Simulation summary

With HSE06, we obtain for Pt₂AuAl (P4/mmm) a unit cell volume (4 atoms) of 61.08 Å³ and a volume per atom of 15.27 Å³.
With GGA-PBEsol, we obtain for ordered Zn₀.₅Mg₀.₅ (R-3m) a unit cell volume (hexagonal axes, 12 atoms) of 219.2 Å³.
With r²SCAN, we obtain for Al₄GaN₄As (I-4m2) a unit cell volume of 249.7 Å³ and a number of atoms in the cell of 20.
With r²SCAN, we obtain for CsPuSbO6 (Imma) a unit cell volume (36 atoms) of 608.8 Å³ and a volume per atom of 16.91 Å³.
With TPSS, we obtain for antiperovskite Sr₃SnO a unit cell volume (Z = 1) of 137.8 Å³ and a volume per atom of 27.56 Å³.
With MACE-MPA-0 (machine-learned potential), we obtain for Ti₂Nb₂Mo₂CoCu (P-4m2) a unit cell volume (Z = 1) of 122.5 Å³ and a volume per atom of 15.31 Å³.
With GGA-PBEsol, we obtain for NiGe3S2Te2 (R-3m) a unit cell volume (hexagonal axes, Z = 3) of 474.4 Å³.
With r²SCANh, we obtain for sulvanite Cu₃VS₄ (P-43m) a unit cell volume of 157.0 Å³ and a number of formula units Z of 1.